DFT-PBEsol run on molybdenum vanadium carbide MoVC in #11 finished: polycrystalline P-wave velocity = 7.737 km s⁻¹, polycrystalline transverse sound velocity = 4.438 km s⁻¹, θD from elastic constants = 651.0 K
r2SCAN+rVV10 run on Cs3Au2Br7 in I4/mmm finished: density of states at the Fermi level with spin-orbit coupling = 0.13 per eV per atom
DFT (r2SCAN) run on La3Pd2AgIn3 in P-62m finished: R at λ = 450 nm = 47 %, R at λ = 550 nm = 57 %, R at λ = 633 nm = 56 %, R at λ = 650 nm = 55 %
DFT-PBEsol run on lithium uranium nitride Li₂UN₂ in #164, point defect P_{N}, 1-in-18 replacement finished: substitution energy = 1.84 eV
DFT (r2SCAN) run on Pd/InGaAs₂(001) interface finished: areal energy density of the interface = -0.883 J m-2
DFT (r2SCAN) run on MoAg₂ intermetallic in #166 finished: volume = 16.5 Å³ per atom
r2SCAN+rVV10 run on amorphous Zr67Si33 oxide (remark: a learned potential made the glass) finished: density = 4.39 g/cm^3
r2SCAN+rVV10 run on NdMnAsTe in Pmmn finished: density = 6.32 g/cm^3, formation energy ΔEcp relative to the most competing phases = -1 meV/atom
DFT (r2SCAN) run on RuCoNiAl3 in P4mm, +1% biaxial strain in the (001) plane finished: resistivity ρ at 300 K = 9.2 micro-ohm cm
r2SCAN+rVV10 run on lanthanum iridium chloride LaIrCl in #164 finished: density of states at the Fermi level with spin-orbit coupling = 0.26 per eV per atom, SOC-corrected cohesive energy = 5.76 eV per atom
DFT (r2SCAN) run on CrMn6B2 in Immm finished: magnetization = 1.77 T, spin polarization of the density of states at the Fermi level = -26 %
hybrid DFT (HSE06) run on AgV(SO4)2 in R-3, (10-14) surface, ending in O over O and O, from the bulk band edges finished: VBM depth below vacuum = 7.88 eV
DFT (r2SCAN) run on Cr₅Ir intermetallic in #65 finished: calculated VBM–CBM gap = 0.00 eV
r2SCAN+U shifted to the HSE06 gap run on Rb3CoF6 in C2/m finished: photon energy hν at the 1 per micron onset of direct absorption = 4.29 eV, calculated energy difference ΔE (absorption onset minus band gap) = 0.10 eV, photon energy hν at the 10 per micron onset of direct absorption = 5.47 eV, direct optical absorption coefficient α at λ = 589 nm = 0.00 per μm, maximum theoretical PV efficiency for a 0.5-micrometer-thick absorber (direct absorption only) = 0.0 %
DFT (LDA) run on N2 O1 Ti2 in #139 finished: frequency of the lowest Γ-point optical mode (negative values denote imaginary frequencies) = 201.2 cm^-1
DFT (r2SCAN) run on barium strontium copper oxide BaSrCu₃O₅ in #38 finished: volume = 14.1 Å³ per atom